{"formula": "niobium monoselenide", "sg": "R-3m", "xc": "r²SCAN", "unit-cell volume (hexagonal axes, Z = 3) [Å³]": 118.9}
{"formula": "Ga2InS2Se", "sg": "Cm", "xc": "PET-OMat-S+D3(BJ) (machine-learned potential)", "unit-cell volume (24 atoms) [Å³]": 590.4}